| compound | space group | system | theory | remark | surface energy σ [J/m^2] |
|---|---|---|---|---|---|
| (100) tetragonal Rb₂TeI₆ surface | P4/mnc, No. 128 | I termination above I and Rb₂TeI₂ | r2SCAN+rVV10 | - | 0.2 |
| Zr2CuZn6 | P-3m1 | (10-10) surface, 9.3 Å film | HSEsol+SOC | doubtful: it includes the strain energy of another functional's geometry | 1.6 |
| (112) La₂PbSe₄ surface | I4̄2d, No. 122 | - | DFT-r2SCAN | - | 0.5 |
| (103) NiMnTi₂GeSi surface | Pmn2₁, No. 31 | - | r2SCAN+rVV10 | - | 2.2 |
| (201̄) monoclinic NbTe₂ surface | C2/m, No. 12 | Te termination above Te and Te | r2SCAN+rVV10 | - | 0.2 |
| (001) MgCaS₂ surface | Cmcm, No. 63 | 16.4 Å film | DFT-r2SCAN | - | 0.4 |
| (100) NaSbSeS surface | Cc, No. 9 | - | r2SCAN+rVV10 | - | 0.2 |
| (101̄0) InPd₂Ce surface | P6₃/mmc, No. 194 | 8.0 Å film | DFT-PBEsol | - | 1.5 |